HISS gives Tl₂FeSe₂ [Ibam, No. 72] (remark: not the ground state) a maximum local spin moment of 3.618 μB.

PBEsol predicts that CrPt₃ [P6₃/mmc, No. 194] (spiral magnetic structure, 90° turn angle) has a maximum local spin moment of 2.515 μB. As measured, CrPt3 (Pm-3m) has an ordered moment of 2.22 μB (for Cr, 300 K, ordered alloy).